SrAl2TiO6 (R32), on the lattice of SrAl2ZrO6 / mBJ / average electron effective mass: 1.48 mₑ
Cl6 Pd1 S2 (P-1), under 2 GPa pressure / rVV10 (remark: doubtful: it relaxed to a cell whose proportions differ from the given one's by over 8%) / minimum optical phonon frequency ω_min at the Γ point (imaginary modes negative): 62.48 cm⁻¹
Fe1 Ga1 Ni1 O4 (Imma) / r2SCAN+U shifted to the HSE06 gap / n_a(589 nm): 2.12 / RI at 589 nm (along b): 2.25 / refractive index along the c axis at 589 nm: 2.18
Pt3 Te8 (R-3) / r2SCAN+rVV10 / imaginary dielectric function ε_2 (interband only) at 3 eV: 15 / imaginary dielectric function ε_2 (interband only) at 5 eV: 5.4
In1 Rh2 Y2 (C2/c) / r²SCAN / width of the hyperbolic region: 0.00 eV / interband ε_2 averaged over 800–2500 nm: 37
ilmenite AgSbO3 / r2SCAN+SOC (remark: The undoped crystal's own electrons and holes change the coefficient by 10 μV/K or more up to 10¹⁹ per cm³ at 600 K and up to 10²⁰ at 900 K, and the second set's often at heavier doping and lower temperature too. Those values, of which some even have their sign reversed, hang on the gap, and on giving electrons and holes the same relaxation time. r2SCAN usually makes a gap too narrow. HSE06 gives these bands a gap of 1.79 eV) / ratio of electrical conductivity to relaxation time at 600 K without doping: 0.035 ×10¹⁸ per Ω m s / ratio of electrical conductivity to relaxation time at 900 K without doping: 0.45 ×10¹⁸ per Ω m s
O4 Rh1 V1 (P-42_1m), without spin polarization / r2SCAN+U / volume: 10.1 Å³/atom
B1 Ir3 Mg1 (P-62m) / r²SCAN / formation energy: -0.39 eV/atom